We ran r²SCAN+U shifted to the HSE06 gap on Mn5O8 in R-3m and found that its calculated onset above band gap is 0.92 eV, its onset of direct absorption at 10 per μm is 2.57 eV, its direct absorption at 589 nm is 3.6 per μm and its efficiency of an ideal solar cell 0.5 μm thick by direct absorption is 10.4 %. We ran r²SCAN on Sr3WN4 in Pmn21 and found that its mean electron effective mass is 1.10 electron masses. When KAg2PSeS3 in Cm is calculated with r²SCAN, the gap slope with pressure is -44.0 meV/GPa, the calculated gap slope with log volume is 1.56 eV, the calculated least direct gap slope with log volume is 5.42 eV and the hydrostatic bulk modulus is 35.5 GPa. When Sr6Mg5In in Cmmm is calculated with r²SCAN, the states at the Fermi level per eV per atom of its element (Sr 4d) is 0.89, the states at the Fermi level per eV per atom of its element (In 5s) is 0.027 and the states at the Fermi level per eV per atom of its element (In 5p) is 1.10. We ran r²SCAN+U on FrEuW2O8 in C2/c and found that its site moments (Eu) is 5.98 μB. We ran at 0 K, the Pockels tensor on lithium metavanadate in R-3 and found that its largest clamped Pockels coefficient r is 0.00 pm/V, its clamped n³r over the permittivity along the field in the best direction is 0.00 pm/V and its largest clamped n³r is 0.00 pm/V. We ran r²SCAN+rVV10 on Fm-3m LaSe(100) on R-3 ZnTiO3(0001) (remark: this method failed a lab check: work of separation) and found that its work of separation is 1.41 J/m². We ran GGA-PBEsol on Cd2Zn2SeTe3 in Cm and found that its hole mass (harmonic mean over directions) is 0.152 m_e, its shear modulus (Hill average) is 18.66 GPa, its Young's modulus (Hill average) is 49.53 GPa, its Poisson's ratio (Hill average) is 0.327 and its longitudinal speed of sound in a polycrystal is 3.544 km/s. When PbZnSSe in R3m is calculated with GGA-PBEsol, the calculated smallest direct gap is 1.061 eV. We ran GGA-PBEsol on a neutral Cs vacancy (10-fold site) in Cs3MnCl5 in I4/mcm (36-atom cell) and found that its net spin moment of the cell is 19 μB and its largest spin moment on one atom is 4.134 μB. We ran r²SCAN on Ag3Zn2Al3 in P-1 and found that its elastic constant (C44) is 26.3 GPa, its elastic constant (C55) is 22.8 GPa, its elastic constant (C66) is 52.2 GPa, its elastic constant (C14) is -0.3 GPa, its elastic constant (C15) is 0.5 GPa and its elastic constant (C16) is 15.7 GPa. We ran r²SCAN on the (100) surface of CsUVO6 in P21/c (ending in Cs over O) and found that its outer atoms move out from slab middle (Cs) is -0.42 Å. When PbZrO3/Sr0.5Pb0.5ZrO3 on LaInO3(001) is calculated with a dielectric-dependent hybrid+SOC (remark: this method failed a lab check: barrier for electrons), the electron barrier from the first layer into the second is 0.814 eV. We ran RPA@r²SCAN on TeS in P1 (remark: doubtful: it includes the strain energy of another functional's geometry) and found that its formation energy is 0.0 eV per atom. We ran r²SCAN+rVV10 on C6H8CdN10O4 in C2/c and found that its nearest neighbours (N–H) is 1.02 Å, its nearest neighbours (C–H) is 1.09 Å, its nearest neighbours (C–O) is 1.25 Å, its nearest neighbours (N–N) is 1.27 Å, its nearest neighbours (C–N) is 1.33 Å and its nearest neighbours (Cd–N) is 2.24 Å. We ran HSE on the Cd_In defect in MgHf4InC2 in P-6m2 (substitution level 1/4) and found that its density of states within about 0.4 eV of the Fermi level is 0.383 states/eV per atom.